1. CaCd2ZnO4 in Imma: DFT-PBEsol conduction-band effective mass 0.23 m_0